Calculations on LaHfSbO6 (space group P312, trigonal) with PBEsol yield a long-wavelength refractive index (mean over directions) of 2.046 and a birefringence (extraordinary less ordinary index) of -0.142.